Computed values

CsTiTaO5 (C2/m) by r2SCAN => total magnetic moment per formula unit 0.00 μB